First-principles data

La2PtZn3 (space group Pmm2) by r2SCAN → La 5d orbital occupancy per atom 2.5, occupied La 5d band center relative to the Fermi level -2.24 eV, La 4f orbital occupancy per atom 0.2, occupied La 4f band center relative to the Fermi level -1.68 eV, Pt 5d orbital occupancy per atom 9.1, occupied Pt 5d band center relative to the Fermi level -3.36 eV
Ba2Sr2Ag3 (space group C2/m) by r2SCAN → Ba 5p orbital occupancy per atom 6.0, occupied Ba 5p band center relative to the Fermi level -14.56 eV, Ag 4d orbital occupancy per atom 9.9, occupied Ag 4d band center relative to the Fermi level -5.08 eV
Pd4InSn12 (space group Im-3) by r2SCAN → Sn 5s orbital occupancy per atom 1.5, occupied Sn 5s band center relative to the Fermi level -6.88 eV, Sn 5p orbital occupancy per atom 2.4, occupied Sn 5p band center relative to the Fermi level -2.75 eV
YBr3 (space group R-3) by r²SCAN+rVV10 → Y 4d orbital occupancy per atom 1.7, Br 4p orbital occupancy per atom 5.4, occupied Br 4p band centre relative to the VBM -1.28 eV